Simulation summary

r²SCAN+rVV10 predicts that Cs2LaTa6O3Br15 (#163) has an average Bader charge of Cs of 0.86 e, an average Bader charge of La of 2.20 e, an average Bader charge of Ta of 1.50 e, an average Bader charge of O of -1.22 e and an average Bader charge of Br of -0.62 e.
DFT (r2SCAN) predicts that Ag4TeS (#15) has an average Bader charge of Ag of 0.29 e, an average Bader charge of Te of -0.37 e and an average Bader charge of S of -0.79 e.
r²SCAN+rVV10 gives Ra4Hf3S10 (#139) an average Bader charge of Ra of 1.57 e, an average Bader charge of Hf of 2.25 e and an average Bader charge of S of -1.30 e.
DFT (r2SCAN) predicts that Sr2RhPt3Sb4 (#115) has an average Bader charge of Sr of 1.45 e, an average Bader charge of Rh of -0.62 e, an average Bader charge of Pt of -1.12 e and an average Bader charge of Sb of 0.27 e.